Computed values

compound  symmetry  functional  result
hcp Hf  -  TPSS  cell volume (2 atoms) 43.88 Å³
ZnCo2C  #166  DFT (r2SCAN)  unit cell volume (hexagonal axes, Z = 3) 122.0 Å³
SnLi4Se4  #62  r2SCAN+rVV10  cell volume V 812.2 Å³; number of formula units Z 4
PaLuO4  #166  DFT (r2SCAN)  unit cell volume (hexagonal axes, Z = 3) 229.0 Å³
Li2N2H6Te  #12  vdW-DF3-opt2  cell volume V (22 atoms) 264.9 Å³
CdI2-type SiS2  #164  r2SCAN+D3(BJ)  unit-cell volume 54.15 Å³; number of formula units Z 1
Ag2SiTeO6  #146  SevenNet-0 (machine-learned potential)  unit cell volume (hexagonal axes, Z = 3) 384.9 Å³
PbSr2Sb2  #36  MACE-MPA-0 (machine-learned potential)  unit cell volume (20 atoms) 727.3 Å³
Co3Ru  #187  OFR2  cell volume 44.98 Å³; number of formula units Z 1; volume per atom 11.24 Å³
Hf3ZrC4  P4/mmm  DFT-PBEsol  cell volume V 98.78 Å³; number of formula units Z 1
CaCN2  #166  DFT (LDA)  conventional cell volume (hexagonal axes) 166.1 Å³; number of atoms in the cell 12; volume per atom 13.84 Å³
Ni3PtCo4  #160  DFT-PBEsol  volume of the conventional unit cell (hexagonal axes, Z = 3) 269.5 Å³; volume per atom 11.23 Å³
Ti5Nb2C3N4  R3m  DFT (r2SCAN)  volume of the unit cell (hexagonal axes, Z = 3) 429.3 Å³; volume per atom 10.22 Å³
BeMg2F6  #4  DFT-PBE  conventional cell volume (Z = 2) 201.2 Å³; volume per atom 11.18 Å³
ScAg2SrF8  #2  DFT (r2SCAN)  cell volume V 170.0 Å³; number of formula units Z 1; volume per atom 14.17 Å³
SrMgOTe  P63mc  DFT (r2SCAN)  unit-cell volume 198.2 Å³; number of formula units Z 2